AsMgO6Sb (P312, #149)
functional: r2SCAN meta-GGA
net magnetization: 0.00 μB per atom